N2 O3 Zr3 [Cmcm, #63], Zr<sub>i</sub> by r2SCAN with HSE06 band edges (remark: further charges may be stable) → transition level above valence band (+4/+3) 2.54 eV, transition level below conduction band (+4/+3) 1.54 eV, transition level above valence band (+3/+2) 2.88 eV, transition level below conduction band (+3/+2) 1.20 eV, transition level above valence band (+2/+1) 2.92 eV, transition level below conduction band (+2/+1) 1.16 eV
epsilon-Ag2V4O11 [C2/m], O vacancy, site 4i at 0.18 0 0.02 by DFT-HSE06 (remark: further charges may be stable) → transition level above valence band (+2/+1) 0.82 eV, transition level below conduction band (+2/+1) 1.08 eV
α-quartz silicon dioxide, nearest-neighbor Li<sub>i</sub>–C<sub>O</sub> pair by DFT-r2SCAN (remark: C_O–Li_i(+1) is lower with its parts further apart) → transition level above valence band (+1/0) 2.35 eV
hexagonal GaTe [P63/mmc], As on Te's site by DD-RSH-CAM → transition level above valence band (0/-1) 0.04 eV, transition level below conduction band (0/-1) 1.07 eV
ordered Mg<sub>0.5</sub>Hg<sub>0.25</sub>Cd<sub>0.25</sub>S [I-42m, #121], Li<sub>Cd</sub> by r2SCAN with HSE06 band edges → transition level above valence band (+1/-1) 0.69 eV, transition level below conduction band (+1/-1) 1.89 eV
LaBiCu2O2Se2 [P4mm], Ni on Cu's site by DFT-HSE06 → transition level above valence band (+1/0) 0.45 eV, transition level below conduction band (+1/0) 0.56 eV
Ag2 Be1 Se4 Si1 [I-4, #82], Si<sub>Se</sub> by DFT-HSE06 → transition level above valence band (+1/0) 0.40 eV, transition level below conduction band (+1/0) 2.04 eV, transition level above valence band (0/-1) 1.35 eV, transition level below conduction band (0/-1) 1.09 eV
O9 Te2 V2 [P2<sub>1</sub>/c, #14], Si<sub>V</sub>, reduced coordinates (0.29, 0.54, 0.26), position 4e by r2SCAN with HSE06 band edges → transition level above valence band (0/-1) 1.22 eV, transition level below conduction band (0/-1) 2.01 eV
As1 Cu1 Ga2 S2 [I-4m2, #119], Si<sub>Ga</sub> by r2SCAN with HSE06 band edges → transition level above valence band (+1/0) 1.09 eV, transition level below conduction band (+1/0) 0.08 eV
15R-silicon carbide [R3m, #160], P<sub>C</sub>, site 3a: 0 0 0.32 by r2SCAN with HSE06 band edges → transition level above valence band (+1/0) 2.81 eV, transition level below conduction band (+1/0) 0.05 eV; vs experiment: SiC (4H, P63mc): defect level below the conduction band 53 meV, or 0.053 eV (for P, donor, hexagonal site, electrical measurements); SiC (6H, P63mc): defect level below the conduction band 80 meV (for P, donor, hexagonal site)
a-Sn<sub>33.33</sub>O<sub>66.67</sub> (at.%), Br<sub>O</sub>, site average by DFT-r2SCAN (remark: the same calculation in HSE06 failed its lab check; a learned potential made the glass; only 1 of 6 sites gave a value) → transition level above valence band (+1/0) 1.84 eV, transition level above valence band (0/-1) 1.87 eV
a-Al<sub>50</sub>N<sub>50</sub> (at.%), Ti<sub>i</sub>, site average by DFT-HSE06 (remark: this method failed its lab check in oxides; a learned potential made the glass) → transition level above valence band (+2/0) 2.50 eV, transition level below conduction band (+2/0) 1.02 eV
CaBi2Ta2O9 [Cmc21], Bi on Ta's site by DFT-HSE06 → transition level above valence band (0/-2) 2.18 eV, transition level below conduction band (0/-2) 2.07 eV
In2Se3 [Imm2], O on Se's site, site 4d at 0 0.35 0.21 by DFT-HSE06 → transition level above valence band (+1/0) 0.06 eV, transition level below conduction band (+1/0) 1.07 eV
novgorodovaite (Ca<sub>2</sub>(C<sub>2</sub>O<sub>4</sub>)Cl<sub>2</sub>·2H<sub>2</sub>O), N<sub>O</sub>, on the 8j site with fractional coordinates 0.11, 0.32, 0.99 by DD-RSH-CAM → transition level above valence band (+1/0) 4.13 eV, transition level below conduction band (+1/0) 3.52 eV, transition level above valence band (0/-1) 4.78 eV, transition level below conduction band (0/-1) 2.87 eV
chalcopyrite zinc silicon arsenide, C<sub>As</sub> by DFT-HSE06 → transition level above valence band (0/-1) 0.03 eV, transition level below conduction band (0/-1) 1.74 eV
Ge1 O6 Ta2 [Cc, #9], Cl<sub>O</sub>, site 4a: 0.42 0.42 0.08 by DFT-HSE06 (remark: further charges may be stable) → transition level above valence band (+1/-1) 2.79 eV, transition level below conduction band (+1/-1) 0.50 eV
ordered ZnTe<sub>0.75</sub>Se<sub>0.25</sub> [P-43m, #215], V<sub>Te</sub> by DD-RSH-CAM (remark: further charges may be stable) → transition level above valence band (+2/0) 1.12 eV, transition level below conduction band (+2/0) 1.41 eV, transition level above valence band (0/-2) 1.81 eV, transition level below conduction band (0/-2) 0.72 eV
MgInAlTe4 [I-4], Al vacancy by r2SCAN+rVV10 with HSE06 band edges → transition level above valence band (+3/+2) 0.27 eV, transition level below conduction band (+3/+2) 1.92 eV, transition level above valence band (+2/+1) 0.35 eV, transition level below conduction band (+2/+1) 1.83 eV, transition level above valence band (+1/0) 0.47 eV, transition level below conduction band (+1/0) 1.71 eV
hexagonal tungsten bronze-type aluminium fluoride, Be<sub>Al</sub>, site 4a: 0 0 0 by DFT-HSE06 (remark: further charges may be stable) → transition level above valence band (0/-1) 1.58 eV, transition level below conduction band (0/-1) 8.68 eV
β-silver metavanadate [Cm, #8], interstitial vanadium by DFT-HSE06 → transition level above valence band (+5/+3) 0.34 eV, transition level below conduction band (+5/+3) 2.51 eV, transition level above valence band (+3/+2) 0.89 eV, transition level below conduction band (+3/+2) 1.96 eV, transition level above valence band (+2/+1) 1.00 eV, transition level below conduction band (+2/+1) 1.85 eV
stannite Cu<sub>2</sub>HgSiTe<sub>4</sub>, H<sub>i</sub> by r2SCAN+rVV10 with HSE06 band edges → transition level above valence band (+1/-1) 0.40 eV, transition level below conduction band (+1/-1) 0.44 eV
Y4Hf3O12 [P-1], Hf on Y's site, site 2i at 0.11 0.13 0.4 by DFT-HSE06 → transition level above valence band (+1/-1) 5.19 eV, transition level below conduction band (+1/-1) 0.92 eV
Cs1 F1 O7 P2 Si1 [P2<sub>1</sub>, #4], As<sub>Si</sub> by DFT-HSE06 → transition level above valence band (+1/-1) 3.31 eV, transition level below conduction band (+1/-1) 3.96 eV, transition level above valence band (-1/-2) 6.35 eV, transition level below conduction band (-1/-2) 0.92 eV